Computed values

crystal; space group; system; functional; remark; result
trigonal ZrSeS; P3m1, trigonal; hole carriers; HSE06 with spin–orbit coupling; -; "Seebeck coefficient at 300 K (doping 1e+18 per cm³) 450 μV/K; Seebeck coefficient at 300 K (doping 1e+19 per cm³) 263 μV/K; Seebeck coefficient at 300 K (doping 1e+20 per cm³) 126 μV/K; Seebeck coefficient at 300 K (doping 1e+21 per cm³) 38 μV/K"
monoclinic Ag₄P₂S₇; C2/c, monoclinic; conduction electrons; r²SCAN with spin–orbit coupling; -; "Seebeck coefficient at 300 K (doping 1e+18 per cm³) -534 μV/K; Seebeck coefficient at 300 K (doping 1e+19 per cm³) -337 μV/K; Seebeck coefficient at 300 K (doping 1e+20 per cm³) -149 μV/K"
monoclinic Ca₅Si₂N₆; C2/c, monoclinic; hole carriers; HSE06 with spin–orbit coupling; -; "Seebeck coefficient at 300 K (doping 1e+18 per cm³) 560 μV/K; Seebeck coefficient at 300 K (doping 1e+19 per cm³) 362 μV/K; Seebeck coefficient at 300 K (doping 1e+20 per cm³) 174 μV/K; Seebeck coefficient at 300 K (doping 1e+21 per cm³) 51 μV/K"
tetragonal MgZn₃Se₄; I-42m, tetragonal; conduction electrons; HSE06 with spin–orbit coupling; -; "Seebeck coefficient at 300 K (doping 1e+18 per cm³) -257 μV/K; Seebeck coefficient at 300 K (doping 1e+19 per cm³) -95 μV/K; Seebeck coefficient at 300 K (doping 1e+20 per cm³) -25 μV/K"
orthorhombic Sr₃In₂P₄; Pnnm, orthorhombic; conduction electrons; r²SCAN with spin–orbit coupling; The undoped crystal's own electrons and holes change the coefficient by 10 μV/K or more up to 10¹⁸ per cm³ at 900 K, and the second set's often at heavier doping and lower temperature too. Those values hang on the gap, and on giving electrons and holes the same relaxation time. r2SCAN usually makes a gap too narrow. HSE06 gives these bands a gap of 1.33 eV; "Seebeck coefficient at 300 K (doping 1e+18 per cm³) -304 μV/K; Seebeck coefficient at 300 K (doping 1e+19 per cm³) -153 μV/K; Seebeck coefficient at 300 K (doping 1e+20 per cm³) -108 μV/K; Seebeck coefficient at 300 K (doping 1e+21 per cm³) -15 μV/K"
monoclinic Mg₂TeO₅; C2/c, monoclinic; hole carriers; r²SCAN with spin–orbit coupling; -; "Seebeck coefficient at 300 K (doping 1e+18 per cm³) 712 μV/K; Seebeck coefficient at 300 K (doping 1e+19 per cm³) 513 μV/K; Seebeck coefficient at 300 K (doping 1e+20 per cm³) 315 μV/K; Seebeck coefficient at 300 K (doping 1e+21 per cm³) 123 μV/K"
monoclinic lanthanum diarsenide (LaAs₂); P2₁/c, monoclinic; hole carriers; r²SCAN with spin–orbit coupling; The undoped crystal's own electrons and holes change the coefficient by 10 μV/K or more up to 10¹⁸ per cm³ at 300 K, up to 10¹⁹ at 600 K and up to 10²⁰ at 900 K, and the second set's often at heavier doping and lower temperature too. Those values, of which some even have their sign reversed, hang on the gap, and on giving electrons and holes the same relaxation time. r2SCAN usually makes a gap too narrow. HSE06 gives these bands a gap of 0.37 eV; "Seebeck coefficient at 300 K (doping 1e+18 per cm³) 466 μV/K; Seebeck coefficient at 300 K (doping 1e+19 per cm³) 284 μV/K; Seebeck coefficient at 300 K (doping 1e+20 per cm³) 116 μV/K; Seebeck coefficient at 300 K (doping 1e+21 per cm³) 47 μV/K"
hexagonal ScIr₃B₄; P6₃/m, hexagonal; hole carriers; r²SCAN with spin–orbit coupling; The undoped crystal's own electrons and holes change the coefficient by 10 μV/K or more up to 10²¹ per cm³ at 300 K, up to 10²¹ at 600 K and up to 10²¹ at 900 K, and the second set's often at heavier doping and lower temperature too. Those values hang on the overlap, and on giving electrons and holes the same relaxation time. r2SCAN can close a real gap. HSE06 gives these bands no gap; "Seebeck coefficient at 300 K (doping 1e+18 per cm³) 27 μV/K; Seebeck coefficient at 300 K (doping 1e+19 per cm³) 27 μV/K; Seebeck coefficient at 300 K (doping 1e+20 per cm³) 25 μV/K; Seebeck coefficient at 300 K (doping 1e+21 per cm³) 14 μV/K"
SrTaF7; P21/m; electrons; HSE06 with spin–orbit coupling; The electrons are so heavy that they may hop rather than move in bands, which the calculation assumes; "Seebeck coefficient at 300 K (doping 1e+18 per cm³) -792 μV/K; Seebeck coefficient at 300 K (doping 1e+19 per cm³) -594 μV/K; Seebeck coefficient at 300 K (doping 1e+20 per cm³) -396 μV/K; Seebeck coefficient at 300 K (doping 1e+21 per cm³) -195 μV/K"
orthorhombic Na₂NiO₂; Cmc2₁, orthorhombic; hole carriers; r²SCAN+U with spin–orbit coupling; -; "Seebeck coefficient at 300 K (doping 1e+18 per cm³) 814 μV/K; Seebeck coefficient at 300 K (doping 1e+19 per cm³) 616 μV/K; Seebeck coefficient at 300 K (doping 1e+20 per cm³) 418 μV/K; Seebeck coefficient at 300 K (doping 1e+21 per cm³) 222 μV/K"
tetragonal Sr₃SnTe₄; P4/mmm, tetragonal; conduction electrons; r²SCAN with spin–orbit coupling; The undoped crystal's own electrons and holes change the coefficient by 10 μV/K or more up to 10¹⁸ per cm³ at 900 K, and the second set's often at heavier doping and lower temperature too. Those values hang on the gap, and on giving electrons and holes the same relaxation time. r2SCAN usually makes a gap too narrow. HSE06 gives these bands a gap of 1.06 eV; "Seebeck coefficient at 300 K (doping 1e+18 per cm³) -406 μV/K; Seebeck coefficient at 300 K (doping 1e+19 per cm³) -214 μV/K; Seebeck coefficient at 300 K (doping 1e+20 per cm³) -72 μV/K; Seebeck coefficient at 300 K (doping 1e+21 per cm³) -42 μV/K"
tetragonal Ca₄GeP₄; P4₂/nmc, tetragonal; conduction electrons; HSE06 with spin–orbit coupling; -; "Seebeck coefficient at 300 K (doping 1e+18 per cm³) -408 μV/K; Seebeck coefficient at 300 K (doping 1e+19 per cm³) -217 μV/K; Seebeck coefficient at 300 K (doping 1e+20 per cm³) -70 μV/K"
tetragonal Ru2Si3; P-4c2; electrons; HSE06 with spin–orbit coupling; -; "Seebeck coefficient at 300 K (doping 1e+18 per cm³) -544 μV/K; Seebeck coefficient at 300 K (doping 1e+19 per cm³) -347 μV/K; Seebeck coefficient at 300 K (doping 1e+20 per cm³) -166 μV/K; Seebeck coefficient at 300 K (doping 1e+21 per cm³) -65 μV/K"
monoclinic barium disulfide (BaS₂); C2/c, monoclinic; conduction electrons; r²SCAN with spin–orbit coupling; -; "Seebeck coefficient at 300 K (doping 1e+18 per cm³) -681 μV/K; Seebeck coefficient at 300 K (doping 1e+19 per cm³) -484 μV/K; Seebeck coefficient at 300 K (doping 1e+20 per cm³) -290 μV/K; Seebeck coefficient at 300 K (doping 1e+21 per cm³) -108 μV/K"
rhombohedral BiInS₂; R-3m, rhombohedral; conduction electrons; r²SCAN with spin–orbit coupling; The undoped crystal's own electrons and holes change the coefficient by 10 μV/K or more up to 10²¹ per cm³ at 300 K, up to 10²¹ at 600 K and up to 10²¹ at 900 K, and the second set's often at heavier doping and lower temperature too. Those values hang on the overlap, and on giving electrons and holes the same relaxation time. r2SCAN can close a real gap. HSE06 gives these bands no gap; "Seebeck coefficient at 300 K (doping 1e+20 per cm³) -1 μV/K; Seebeck coefficient at 300 K (doping 1e+21 per cm³) -1 μV/K"
rhombohedral CdAl₄As₄S; R3m, rhombohedral; hole carriers; HSE06 with spin–orbit coupling; -; "Seebeck coefficient at 300 K (doping 1e+18 per cm³) 418 μV/K; Seebeck coefficient at 300 K (doping 1e+19 per cm³) 226 μV/K; Seebeck coefficient at 300 K (doping 1e+20 per cm³) 88 μV/K; Seebeck coefficient at 300 K (doping 1e+21 per cm³) 39 μV/K"
Ca2(BO3)Cl; P21/c; holes; HSE06 with spin–orbit coupling; The holes are so heavy that they may hop rather than move in bands, which the calculation assumes; "Seebeck coefficient at 300 K (doping 1e+18 per cm³) 722 μV/K; Seebeck coefficient at 300 K (doping 1e+19 per cm³) 524 μV/K; Seebeck coefficient at 300 K (doping 1e+20 per cm³) 327 μV/K; Seebeck coefficient at 300 K (doping 1e+21 per cm³) 141 μV/K"
triclinic TeSe; P1, triclinic; hole carriers; HSE06 with spin–orbit coupling; -; "Seebeck coefficient at 300 K (doping 1e+18 per cm³) 448 μV/K; Seebeck coefficient at 300 K (doping 1e+19 per cm³) 261 μV/K; Seebeck coefficient at 300 K (doping 1e+20 per cm³) 127 μV/K; Seebeck coefficient at 300 K (doping 1e+21 per cm³) 46 μV/K"
monoclinic Sn₂GeF₈; C2/m, monoclinic; conduction electrons; HSE06 with spin–orbit coupling; -; "Seebeck coefficient at 300 K (doping 1e+18 per cm³) -623 μV/K; Seebeck coefficient at 300 K (doping 1e+19 per cm³) -427 μV/K; Seebeck coefficient at 300 K (doping 1e+20 per cm³) -240 μV/K; Seebeck coefficient at 300 K (doping 1e+21 per cm³) -88 μV/K"
monoclinic Cu₂Al₂Te₃Se; C2, monoclinic; hole carriers; HSE06 with spin–orbit coupling; -; "Seebeck coefficient at 300 K (doping 1e+18 per cm³) 437 μV/K; Seebeck coefficient at 300 K (doping 1e+19 per cm³) 254 μV/K; Seebeck coefficient at 300 K (doping 1e+20 per cm³) 115 μV/K; Seebeck coefficient at 300 K (doping 1e+21 per cm³) 42 μV/K"
monoclinic Sn₂Te₅; C2/m, monoclinic; hole carriers; HSE06 with spin–orbit coupling; -; "Seebeck coefficient at 300 K (doping 1e+18 per cm³) 298 μV/K; Seebeck coefficient at 300 K (doping 1e+19 per cm³) 124 μV/K; Seebeck coefficient at 300 K (doping 1e+20 per cm³) 32 μV/K"
monoclinic Ag₂InGaTe₂Se₂; C2, monoclinic; conduction electrons; r²SCAN with spin–orbit coupling; The undoped crystal's own electrons and holes change the coefficient by 10 μV/K or more up to 10¹⁸ per cm³ at 900 K, and the second set's often at heavier doping and lower temperature too. Those values hang on the gap, and on giving electrons and holes the same relaxation time. r2SCAN usually makes a gap too narrow. HSE06 gives these bands a gap of 0.99 eV; "Seebeck coefficient at 300 K (doping 1e+18 per cm³) -180 μV/K; Seebeck coefficient at 300 K (doping 1e+19 per cm³) -60 μV/K"
monoclinic BaScF₅; C2/c, monoclinic; conduction electrons; HSE06 with spin–orbit coupling; The electrons are so heavy that they may hop rather than move in bands, which the calculation assumes; "Seebeck coefficient at 300 K (doping 1e+18 per cm³) -787 μV/K; Seebeck coefficient at 300 K (doping 1e+19 per cm³) -589 μV/K; Seebeck coefficient at 300 K (doping 1e+20 per cm³) -391 μV/K; Seebeck coefficient at 300 K (doping 1e+21 per cm³) -196 μV/K"
HfTiO4; I41md; holes; r²SCAN with spin–orbit coupling; -; "Seebeck coefficient at 300 K (doping 1e+18 per cm³) 589 μV/K; Seebeck coefficient at 300 K (doping 1e+19 per cm³) 391 μV/K; Seebeck coefficient at 300 K (doping 1e+20 per cm³) 200 μV/K; Seebeck coefficient at 300 K (doping 1e+21 per cm³) 60 μV/K"
triclinic C₂H₅KN₃O₃PS₂; P-1, triclinic; hole carriers; HSE06 with spin–orbit coupling; The holes are so heavy that they may hop rather than move in bands, which the calculation assumes; "Seebeck coefficient at 300 K (doping 1e+18 per cm³) 708 μV/K; Seebeck coefficient at 300 K (doping 1e+19 per cm³) 510 μV/K; Seebeck coefficient at 300 K (doping 1e+20 per cm³) 311 μV/K; Seebeck coefficient at 300 K (doping 1e+21 per cm³) 110 μV/K"
orthorhombic ErSeI; Pmmn, orthorhombic; hole carriers; r²SCAN with spin–orbit coupling; -; "Seebeck coefficient at 300 K (doping 1e+18 per cm³) 428 μV/K; Seebeck coefficient at 300 K (doping 1e+19 per cm³) 242 μV/K; Seebeck coefficient at 300 K (doping 1e+20 per cm³) 130 μV/K; Seebeck coefficient at 300 K (doping 1e+21 per cm³) 56 μV/K"
rhombohedral InSbSe₂; R-3m, rhombohedral; conduction electrons; HSE06 with spin–orbit coupling; -; "Seebeck coefficient at 300 K (doping 1e+18 per cm³) -4 μV/K; Seebeck coefficient at 300 K (doping 1e+19 per cm³) -16 μV/K; Seebeck coefficient at 300 K (doping 1e+20 per cm³) -62 μV/K; Seebeck coefficient at 300 K (doping 1e+21 per cm³) -29 μV/K"
orthorhombic red copper oxide (Cu₂O); Imma, orthorhombic; hole carriers; r²SCAN with spin–orbit coupling; The undoped crystal's own electrons and holes change the coefficient by 10 μV/K or more up to 10²⁰ per cm³ at 300 K, up to 10²¹ at 600 K and up to 10²¹ at 900 K, and the second set's often at heavier doping and lower temperature too. Those values, of which some even have their sign reversed, hang on the overlap, and on giving electrons and holes the same relaxation time. r2SCAN can close a real gap. HSE06 gives these bands a gap of 0.80 eV; "Seebeck coefficient at 300 K (doping 1e+18 per cm³) -58 μV/K; Seebeck coefficient at 300 K (doping 1e+19 per cm³) -40 μV/K; Seebeck coefficient at 300 K (doping 1e+20 per cm³) 139 μV/K; Seebeck coefficient at 300 K (doping 1e+21 per cm³) 125 μV/K"
tetragonal BaMgSi; P4/nmm, tetragonal; hole carriers; r²SCAN with spin–orbit coupling; The undoped crystal's own electrons and holes change the coefficient by 10 μV/K or more up to 10²⁰ per cm³ at 300 K, up to 10²⁰ at 600 K and up to 10²¹ at 900 K, and the second set's often at heavier doping and lower temperature too. Those values hang on the overlap, and on giving electrons and holes the same relaxation time. r2SCAN can close a real gap. HSE06 gives these bands no gap; "Seebeck coefficient at 300 K (doping 1e+18 per cm³) 11 μV/K; Seebeck coefficient at 300 K (doping 1e+19 per cm³) 11 μV/K; Seebeck coefficient at 300 K (doping 1e+20 per cm³) 13 μV/K; Seebeck coefficient at 300 K (doping 1e+21 per cm³) 20 μV/K"
tetragonal CuScOSe; P4/nmm, tetragonal; conduction electrons; r²SCAN with spin–orbit coupling; The undoped crystal's own electrons and holes change the coefficient by 10 μV/K or more up to 10¹⁸ per cm³ at 900 K, and the second set's often at heavier doping and lower temperature too. Those values hang on the gap, and on giving electrons and holes the same relaxation time. r2SCAN usually makes a gap too narrow; "Seebeck coefficient at 300 K (doping 1e+18 per cm³) -708 μV/K; Seebeck coefficient at 300 K (doping 1e+19 per cm³) -510 μV/K; Seebeck coefficient at 300 K (doping 1e+20 per cm³) -312 μV/K; Seebeck coefficient at 300 K (doping 1e+21 per cm³) -124 μV/K"
chalcopyrite CaGeN₂; -; hole carriers; r²SCAN with spin–orbit coupling; -; "Seebeck coefficient at 300 K (doping 1e+18 per cm³) 508 μV/K; Seebeck coefficient at 300 K (doping 1e+19 per cm³) 312 μV/K; Seebeck coefficient at 300 K (doping 1e+20 per cm³) 136 μV/K; Seebeck coefficient at 300 K (doping 1e+21 per cm³) 51 μV/K"
CuRhO2; P63/mmc; electrons; r²SCAN with spin–orbit coupling; The undoped crystal's own electrons and holes change the coefficient by 10 μV/K or more up to 10¹⁸ per cm³ at 900 K, and the second set's often at heavier doping and lower temperature too. Those values hang on the gap, and on giving electrons and holes the same relaxation time. r2SCAN usually makes a gap too narrow. HSE06 gives these bands a gap of 2.25 eV; "Seebeck coefficient at 300 K (doping 1e+18 per cm³) -585 μV/K; Seebeck coefficient at 300 K (doping 1e+19 per cm³) -388 μV/K; Seebeck coefficient at 300 K (doping 1e+20 per cm³) -197 μV/K; Seebeck coefficient at 300 K (doping 1e+21 per cm³) -65 μV/K"